First-principles data

crystal & symmetry & theory & remark & result \\
\hline
Fe$_4$Na$_5$O$_9$ & P$\bar{3}$m1, no. 164 & r2SCAN+U & the magnetic order is undecided & largest atomic moment 4.03 μB; magnetisation 0.65 T; size of the spin polarisation at Fermi level 28 %; lead of parallel spins over the best other order -1 meV per magnetic atom \\
titanium orthosilicate & Cmmm, no. 65 & GGA-PBEsol & without LO-TO splitting & highest zone-center phonon 849 cm-1 \\